First-principles data

With PBEsol, we obtain for Cl substituting for Br in Rb2PtBr2I4 (space group I4/mmm) (1 in 8) a computed largest E_g near the Fermi energy of 0.223 eV and a computed HOMO-LUMO gap of 0.223 eV.